formula  space group  system  theory  remark  result
amorphous SiN1.333  -  Zn substituting for Si, site average  DFT (r2SCAN)  the same calculation in HSE06 failed its lab check in oxides; a learned potential made the glass  transition level above valence band (0/-1) 0.09 eV; transition level above valence band (-1/-2) 0.65 eV; transition level above valence band (0/-2) 0.37 eV
NdMoO4Br  No. 2  F substituting for O, 2i site at (0.19, 0.43, 0.7)  r²SCAN with HSE06 band edges  further charges may be stable; 4f levels left out  transition level above valence band (+1/0) 2.08 eV; transition level below conduction band (+1/0) 0.98 eV
NaY(PO4)F  C2/m  Na on Y's site  r²SCAN with HSE06 band edges  further charges may be stable  transition level above valence band (-1/-2) 2.44 eV; transition level below conduction band (-1/-2) 5.08 eV
Ba2CaAl2As4  No. 12  Li substituting for Ca  hybrid DFT (HSE06)  -  transition level above valence band (0/-1) 0.04 eV; transition level below conduction band (0/-1) 0.80 eV
Mg2SiO4  P-3m1  interstitial Mg  hybrid DFT (HSE06)  further charges may be stable  transition level above valence band (+2/+1) 5.95 eV; transition level below conduction band (+2/+1) 0.72 eV
Ca4Al2Si2O11  No. 5  N substituting for O, 4c position, (x, y, z) = (0.02, 0.79, 0.75)  DD-RSH-CAM  -  transition level above valence band (+1/0) 1.87 eV; transition level below conduction band (+1/0) 6.51 eV; transition level above valence band (0/-1) 3.06 eV; transition level below conduction band (0/-1) 5.32 eV
HoAl3(BO3)4  R32  Be on B's site, site 9e at 0.44 0 0.5  r²SCAN with HSE06 band edges  further charges may be stable; 4f levels left out  transition level above valence band (0/-1) 1.77 eV; transition level below conduction band (0/-1) 5.76 eV
Cd3BeS4  No. 215  S on the Cd site  hybrid DFT (HSE06)  further charges may be stable  transition level above valence band (+3/+2) 0.03 eV; transition level below conduction band (+3/+2) 2.72 eV; transition level above valence band (+2/+1) 0.41 eV; transition level below conduction band (+2/+1) 2.34 eV; transition level above valence band (+1/0) 0.78 eV; transition level below conduction band (+1/0) 1.98 eV
TmAgSe2  No. 19  Fe substituting for Tm  hybrid DFT (HSE06)  4f levels left out  transition level above valence band (0/-1) 0.10 eV; transition level below conduction band (0/-1) 1.95 eV
Ba2GeP2  No. 14  Se substituting for P, site multiplicity 4, Wyckoff letter e, coordinates 0.24 0.6 0.66  hybrid DFT (HSE06)  -  transition level above valence band (+1/0) 0.80 eV; transition level below conduction band (+1/0) 0.14 eV; transition level above valence band (0/-1) 0.85 eV; transition level below conduction band (0/-1) 0.09 eV
CaIr2P2  No. 154  O substituting for P  hybrid DFT (HSE06)  -  transition level above valence band (0/-1) 0.00 eV; transition level below conduction band (0/-1) 0.72 eV
pre-perovskite PbTiO3  I4/m  interstitial Pb  r²SCAN with HSE06 band edges  further charges may be stable  transition level above valence band (+2/+1) 2.22 eV; transition level below conduction band (+2/+1) 1.29 eV; transition level above valence band (+1/0) 2.71 eV; transition level below conduction band (+1/0) 0.81 eV
Cu2HgSiSe2S2  Fmm2  F on Se's site  hybrid DFT (HSE06)  -  transition level above valence band (+1/0) 1.30 eV; transition level below conduction band (+1/0) 0.01 eV
YMgInS4  Imma  N on S's site, site 8i at 0.24 0.25 0.01  DD-RSH-CAM  -  transition level above valence band (+3/+2) 0.92 eV; transition level below conduction band (+3/+2) 1.30 eV; transition level above valence band (+2/-1) 1.08 eV; transition level below conduction band (+2/-1) 1.14 eV
beta-gallium(II) selenide  -  Sb substituting for Se  hybrid DFT (HSE06)  -  transition level above valence band (0/-1) 0.30 eV; transition level below conduction band (0/-1) 1.59 eV
Mg4ZnSe5  R3m  Li on Mg's site, site 3a at 0 0 0.2  r²SCAN+rVV10 with HSE06 band edges  further charges may be stable  transition level above valence band (0/-1) 0.80 eV; transition level below conduction band (0/-1) 2.25 eV